First-principles data

Calculations on a substitutional S impurity at the O site in C₁₆H₆O₈Pb₂ (C2/m, No. 12) (site 8j at 0.2 0.19 0.79, in equilibrium with the phases into which the crystal would decompose) with r2SCAN+rVV10 with HSE06 band edges yield an energy of formation for net charge -1 with the electron chemical potential at the VBM of 4.19 eV and an energy of formation for net charge -2 with the electron chemical potential at the VBM of 8.39 eV. Calculations on hole carriers in moganite (SiO₂) with HSE06 + SOC (remark: The holes are so heavy that they may hop rather than move in bands, which the calculation assumes) yield a thermoelectric power at 600 K and a carrier density of 1e+18 cm⁻³ of 848 μV K⁻¹, a thermoelectric power at 600 K and a carrier density of 1e+19 cm⁻³ of 649 μV K⁻¹, a thermoelectric power at 600 K and a carrier density of 1e+20 cm⁻³ of 451 μV K⁻¹ and a thermoelectric power at 600 K and a carrier density of 1e+21 cm⁻³ of 256 μV K⁻¹. With r2SCAN+rVV10, we obtain for PbPt2Te3 (P-3m1) a net spin moment of 0.00 μB/atom. Calculations on Mn₂Co₂₁B₆ (Fm-3m, No. 225) with r2SCAN yield an average phonon frequency of the Mn atoms of 197 cm-1, an average phonon frequency of the Co atoms of 211 cm-1 and an average phonon frequency of the B atoms of 485 cm-1. With r2SCAN+rVV10, we obtain for Ta4BTe8 (Pbam) a Ta RMS displacement per axis at 298 K of 0.074 Å, a B RMS displacement per axis at 298 K of 0.079 Å and a Te RMS displacement per axis at 298 K of 0.094 Å. Calculations on Mg3ZnO4 (Pmmm) with r2SCAN yield an n-type DOS effective mass of 0.34 m_0, a N_C (300 K) of 4.9e+18 cm⁻³, an energy separation between the two lowest conduction bands of 4.42 eV, a valence-band hole effective mass of 1.7 m_0, an effective hole mass for density of states calculations of 3.1 m_0 and an effective valence band density of states (300 K) of 1.3e+20 cm⁻³. With HSE06 + SOC, we obtain for hole carriers in BaTiN₂ (P4/nmm, No. 129) a thermoelectric power at 900 K and a carrier density of 1e+18 cm⁻³ of 768 μV K⁻¹, a thermoelectric power at 900 K and a carrier density of 1e+19 cm⁻³ of 570 μV K⁻¹, a thermoelectric power at 900 K and a carrier density of 1e+20 cm⁻³ of 372 μV K⁻¹ and a thermoelectric power at 900 K and a carrier density of 1e+21 cm⁻³ of 177 μV K⁻¹. Calculations on ordered AlP₀.₂₅As₀.₂₅Sb₀.₅ (P3m1, No. 156) with PET-OMat-S (machine-learned potential) (remark: without LO-TO splitting) yield an ω_max(Γ) of 410 cm-1. Calculations on gamma-Cu₃SbS₃ with r2SCAN yield a stiffness coefficient c44 of 24.9 GPa, a stiffness coefficient c55 of 26.6 GPa and a stiffness coefficient c66 of 14.1 GPa. With HSE06, we obtain for Pdᵢ migration in AlN (q=0) (remark: this method missed its lab check) an energy barrier for diffusion within the (0 0 1) plane of 1.09 eV. With r2SCAN+rVV10 with HSE06 band edges, we obtain for ScVO₄(101) [I4₁/amd] on AlInAs₂(112) [P-4m2] [zincblende (110)] a valence band lineup (ScVO₄ measured from AlInAs₂) of -3.44 eV and a conduction band lineup (ScVO₄ measured from AlInAs₂) of -0.70 eV. With r2SCAN with HSE06 band edges, we obtain for N on O's site in CaGeSiO5 (C2/c) (site 8f at 0.19 0.43 0.91, in the growth that favours it most) (remark: further charges may be stable) an energy of formation for net charge +2 with the electron chemical potential at the VBM of 0.82 eV, an energy of formation for net charge 0 with the electron chemical potential at the VBM of 3.38 eV and an energy of formation for net charge -1 with the electron chemical potential at the VBM of 5.76 eV.